compound & space group & theory & result \\
\hline
Sc$_6$AuSb$_2$ & #189 & r2SCAN & ρλ product along the least favorable axis 57.8 ×10⁻¹⁶ Ω m²; transport spin polarisation 49 % \\
ZrPd$_2$Pt & #63 & r2SCAN & ρλ product along the least favorable axis 40.7 ×10⁻¹⁶ Ω m² \\
TiVMo4 & C2/m & r2SCAN & ρλ product along the least favorable axis 10.9 ×10⁻¹⁶ Ω m² \\
SrRh$_6$Ge$_3$Si & #187 & r2SCAN & ρλ product along the least favorable axis 21.8 ×10⁻¹⁶ Ω m² \\
CaCu$_6$Au$_6$ & #71 & r2SCAN & ρλ product along the least favorable axis 14.4 ×10⁻¹⁶ Ω m² \\
La$_6$NiRu$_2$Cl$_3$ & #12 & r2SCAN+rVV10 & ρλ product along the least favorable axis 397 ×10⁻¹⁶ Ω m² \\
Sr$_2$Rh$_2$Sn & #15 & r2SCAN & ρλ product along the least favorable axis 63.0 ×10⁻¹⁶ Ω m² \\
DyMgPd & P-62m & r2SCAN & ρλ product along the least favorable axis 22.8 ×10⁻¹⁶ Ω m² \\